{"formula": "SrCa2As2 (strontium calcium arsenide)", "sg": "P-3m1, No. 164", "case": "n-type carriers", "xc": "HSE06 + SOC", "Seebeck coefficient S at T = 600 K and doping concentration 1e+18 cm⁻³ [uV/K]": -643, "Seebeck coefficient S at T = 600 K and doping concentration 1e+19 cm⁻³ [uV/K]": -446, "Seebeck coefficient S at T = 600 K and doping concentration 1e+20 cm⁻³ [uV/K]": -253, "Seebeck coefficient S at T = 600 K and doping concentration 1e+21 cm⁻³ [uV/K]": -100}
{"formula": "Tl2Ti4O9 (thallium titanium oxide)", "sg": "C2/m, No. 12", "xc": "r2SCAN", "density of states effective mass for electrons [m0]": 5.3, "effective density of states in the conduction band at 300 K [cm^-3]": 3.1e+20, "energy separation to the next conduction band [eV]": 0.06, "hole effective mass mp* [m0]": 4.1, "valence-band density-of-states effective mass [m0]": 5.7, "effective density of states at the valence band edge at 300 K [cm^-3]": 3.4e+20}
{"formula": "PoSe2", "sg": "P-3m1, No. 164", "case": "temperature: 300", "xc": "r²SCAN+rVV10", "κL along the highest-κ direction at 300 K (r2SCAN, BTE) [W/mK]": 6.29, "lattice contribution to the thermal conductivity at 300 K (directional average, single isotope per element, r2SCAN + BTE) [W/mK]": 4.72, "r2SCAN BTE 4ph share of heat-carrying phonon scattering at T = 300 K [%]": 8.7, "r2SCAN BTE mean free path Λ50 at 50% thermal conductivity accumulation at 300 K [nm]": 36.7, "κ_lat along the a axis at 300 K from the phonon Boltzmann equation in r2SCAN [W/mK]": 6.29, "b-axis lattice thermal conductivity at 300 K from the Boltzmann transport equation with r2SCAN [W/mK]": 6.29}
{"formula": "RbO(001)/InOF(101) junction", "xc": "r²SCAN+rVV10 with HSE06 band edges", "valence band offset ΔEv (positive if lower in the substrate) [eV]": 2.80, "conduction band offset ΔEc (positive if lower in the substrate) [eV]": 3.16}
{"formula": "Sc-Mg-Zn compound ScMgZn2", "sg": "P63/mmc, No. 194", "xc": "r2SCAN", "principal component of the electric field gradient at the scandium site [×10²¹ V/m²]": -1.15, "quadrupole asymmetry parameter for scandium": 0.00, "magnitude of the Sc quadrupole coupling constant [MHz]": 6.12, "frequency of the uppermost Sc NQR line [MHz]": 1.31, "principal component of the electric field gradient at the magnesium site [×10²¹ V/m²]": 1.61, "quadrupole asymmetry parameter for magnesium": 0.00}
{"formula": "ScZrTaO6 (scandium zirconium tantalum oxide)", "sg": "P42nm, No. 102", "case": "at 15 GPa", "xc": "DD-RSH-CAM", "calculated smallest direct gap [eV]": 6.158}
{"formula": "Ti-Co-Pd-Sn compound TiCoPdSn", "sg": "F-43m, No. 216", "xc": "r2SCAN", "partial DOS of Ti 3d states at EF per eV and Ti atom": 0.87, "partial DOS of Co 3d states at EF per eV and Co atom": 0.47, "partial DOS of Pd 4d states at EF per eV and Pd atom": 0.30, "partial DOS of Sn 5s states at EF per eV and Sn atom": 0.017, "partial DOS of Sn 5p states at EF per eV and Sn atom": 0.14}
{"formula": "AgSnSe2 (silver tin selenide)", "sg": "P4/mmm, No. 123", "xc": "r2SCAN", "absorption cross section per particle volume (C_abs/V) for a small sphere immersed in water, 400 to 700 nm [μm²/μm³]": 16, "absorption cross section per particle volume (C_abs/V) for a small sphere immersed in water, 700 to 1350 nm [μm²/μm³]": 11}
{"formula": "CaV2O10P2", "sg": "Fdd2, No. 43", "xc": "r²SCAN+U", "magnitude of the V quadrupole coupling constant [MHz]": 2.31, "frequency of the uppermost V NQR line [MHz]": 0.447, "principal component of the electric field gradient at the phosphorus site [×10²¹ V/m²]": 1.34, "quadrupole asymmetry parameter for phosphorus": 0.28}
{"formula": "hexagonal CdLiBO3", "xc": "r2SCAN", "specific isochoric heat capacity cv at T = 298 K [J g⁻¹ K⁻¹]": 0.560}
{"formula": "B1 PbTe", "case": "Te-site F, in the growth that favours it most", "xc": "r²SCAN+rVV10 with HSE06 band edges", "defect formation energy of the +1 charge state for EF at the valence band edge [eV]": 0.43, "defect formation energy of the -1 charge state for EF at the valence band edge [eV]": 2.19}
{"formula": "HgCdTe2 (mercury cadmium telluride)", "sg": "Pmn21, No. 31", "case": "Te on the Hg site", "xc": "HSE06", "charge-state transition level (2+/1+) referenced to the VBM [eV]": 0.08, "charge-state transition level (2+/1+) under the CBM [eV]": 0.64, "charge-state transition level (1+/0) referenced to the VBM [eV]": 0.17, "charge-state transition level (1+/0) under the CBM [eV]": 0.55}
{"formula": "Fm-3m TiN(100) on Fm-3m CaO(100)", "xc": "r²SCAN+rVV10", "remark": "this method failed a lab check: work of separation", "work of interfacial separation [J m⁻²]": 0.632}
{"formula": "AgBi2InS5 (silver bismuth indium sulfide)", "sg": "Cmc21, No. 36", "case": "self-trapped hole (STH)", "xc": "r2SCAN", "remark": "no self-trapped carrier was found", "trapping energy [eV]": 0.00}
{"formula": "AsH", "sg": "P21/m", "xc": "rev-vdW-DF2", "average volume per atom [A^3/atom]": 17}
{"formula": "amorphous La0.9Y0.1O1.09N0.27/4H-SiC gate stack", "xc": "dielectric-dependent PBE0", "remark": "a learned potential made the glass", "calculated energy gap of the insulator [eV]": 3.34}
{"formula": "scheelite-type CaMoO4", "sg": "I41/a", "case": "C on O's site", "xc": "r²SCAN with HSE06 band edges", "remark": "further charges may be stable", "charge-state transition level (0/1-) referenced to the VBM [eV]": 3.57, "charge-state transition level (0/1-) under the CBM [eV]": 1.31, "charge-state transition level (1-/2-) referenced to the VBM [eV]": 3.72, "charge-state transition level (1-/2-) under the CBM [eV]": 1.16}
{"formula": "Sr2Ge3Al", "sg": "P-6m2, No. 187", "xc": "LDA", "formation enthalpy [eV atom⁻¹]": -0.5}
{"formula": "UAs2O6", "sg": "C2/m, No. 12", "xc": "r²SCAN+D3(BJ)", "calculated band-gap energy [eV]": 1.8}
{"formula": "CoNiP (cobalt nickel phosphide)", "sg": "P4/nmm, No. 129", "case": "-3% biaxial strain in the (100) plane", "xc": "PBEsol", "remark": "doubtful: the average over energy may be far from the value at the Fermi level itself, and can even change the other way", "density of states N(E) averaged over approximately EF ± 0.2 eV [states/eV per atom]": 0.200}
{"formula": "TiTaPd2", "sg": "P4/mmm", "xc": "r2SCAN", "free-carrier plasma frequency [eV]": 5.34, "√⟨v_F²⟩ [×10⁵ m/s]": 4.89, "ρ·λ [×10⁻¹⁶ Ω m²]": 8.80, "ħω_p,min [eV]": 4.64, "plasma frequency along the direction where it is highest [eV]": 5.66, "resistivity–mean free path product along the best axis [×10⁻¹⁶ Ω m²]": 7.82}
{"formula": "Mg-Ag-Zn compound Mg2Ag3Zn", "sg": "Cmmm, No. 65", "xc": "r2SCAN", "imaginary dielectric function ε2 (interband only) at 3 eV": 7.2, "imaginary dielectric function ε2 (interband only) at 5 eV": 2.3}
{"formula": "Ti-Zn-Sn compound Ti12ZnSn3", "sg": "Pmmm, No. 47", "xc": "r2SCAN", "N(EF) including spin-orbit coupling [per eV per atom]": 0.81}
{"formula": "InGaN2 (indium gallium nitride)", "sg": "I-42d, No. 122", "xc": "r2SCAN", "formation enthalpy [eV atom⁻¹]": -0.3}